crystal, symmetry, functional, HSE06-D4 adsorption energy of CO [eV]
trigonal SnTl₂As₂O₆(0001), P3̄m1, the study of adsorption in HSE06+D4 (starting from r2SCAN+rVV10's structures), -0.17